Calculated properties

- YZn<sub>2</sub>Tl [Cmcm]: DFT (r2SCAN) unit-cell volume (16 atoms) 329.0 Å³
- Sr<sub>5</sub>O<sub>4</sub> [Pmmn]: DFT (r2SCAN) unit-cell volume 1498 Å³, number of atoms in the cell 72, volume per atom 20.80 Å³
- Pt<sub>2</sub>Au<sub>2</sub>ZrO<sub>5</sub> [Pmn2<sub>1</sub>]: DFT (r2SCAN) unit-cell volume 267.2 Å³, number of atoms in the cell 20
- CaInAlSe<sub>4</sub> [I-4]: PET-OMat-S (machine-learned potential) unit-cell volume 432.0 Å³, number of formula units Z 2
- LuCu4Al7O16 [P2/m]: r2SCAN+U unit-cell volume 275.5 Å³, number of formula units Z 1
- Be(H2PO2)2 [P41212]: r2SCAN+rVV10 unit-cell volume 475.2 Å³, number of formula units Z 4, volume per atom 10.80 Å³
- WTaSe<sub>2</sub>Te<sub>2</sub> [P3m1]: PBE+rVV10L unit-cell volume 143.2 Å³, number of formula units Z 1
- Y3Pt5Se [I4/mmm]: DFT (r2SCAN) unit-cell volume (Z = 4) 710.6 Å³, volume per atom 19.74 Å³
- Si4Ge3Sn [Pmm2]: DFT (LDA) unit-cell volume (8 atoms) 176.4 Å³, volume per atom 22.05 Å³
- Pt<sub>2</sub>O<sub>3</sub>F<sub>2</sub> [C2/c]: DFT (r2SCAN) unit-cell volume (Z = 4) 309.1 Å³
- Ga<sub>2</sub>PN [P-4m2]: optB88-vdW unit-cell volume (Z = 1) 64.51 Å³
- Sc<sub>2</sub>RuAg [Fm-3m]: r2SCAN+rVV10 unit-cell volume (16 atoms) 281.9 Å³, volume per atom 17.62 Å³
- Ti2NbAl2 [P21/m]: DFT (r2SCAN) unit-cell volume 1318 Å³, number of atoms in the cell 80
- GeSi<sub>11</sub> [P-4m2]: GFN1-xTB (tight binding) unit-cell volume 265.9 Å³, number of formula units Z 1
- MgZnSe<sub>2</sub> [R-3m]: vdW-DF-cx unit-cell volume (hexagonal axes) 240.5 Å³, number of formula units Z 3
- La<sub>2</sub>ScSi [I4/mmm]: DFT (r2SCAN) unit-cell volume 475.2 Å³, number of atoms in the cell 16, volume per atom 29.70 Å³
- alpha-Cd<sub>3</sub>P<sub>2</sub>: r2SCAN0 unit-cell volume 944.0 Å³, number of atoms in the cell 40
- V<sub>3</sub>IrB<sub>4</sub> [Pmmm]: DFT (r2SCAN) unit-cell volume 73.44 Å³, number of atoms in the cell 8, volume per atom 9.180 Å³
- MoSn3S4Se4 [Pm]: rev-vdW-DF2 unit-cell volume 289.9 Å³, number of formula units Z 1
- Pd2As3P [P1]: DFT (PBEsol) unit-cell volume (6 atoms) 112.4 Å³
- Li4SeBr2 [R3m]: r2SCAN+D4 unit-cell volume (hexagonal axes) 440.4 Å³, number of formula units Z 3
- Zn<sub>4</sub>SeS<sub>2</sub>Te [Amm2]: optB88-vdW unit-cell volume 380.0 Å³, number of atoms in the cell 16
- SrCa<sub>3</sub>Cu [P2<sub>1</sub>/m]: DFT (r2SCAN) unit-cell volume (10 atoms) 387.8 Å³
- L12 Ni<sub>3</sub>Ge: DFT (r2SCAN) unit-cell volume (Z = 1) 44.15 Å³, volume per atom 11.04 Å³